Simulation summary

cubic CoZnRb2F6 (#225) was studied in r2SCAN+U, where its Rb 4p orbital occupancy per atom equals 6.0, its VBM-referenced center of mass of the occupied Rb 4p partial DOS equals -8.42 eV, its Zn 3d orbital occupancy per atom equals 10, its VBM-referenced center of mass of the occupied Zn 3d partial DOS equals -4.10 eV, its Co 3d orbital occupancy per atom equals 7.1 and its VBM-referenced center of mass of the occupied Co 3d partial DOS equals -2.11 eV.
Within r2SCAN+rVV10, trigonal SnBi4Se7 (#164) is found to have a Se 4p orbital occupancy per atom of 4.5 and a VBM-referenced center of mass of the occupied Se 4p partial DOS of -2.57 eV.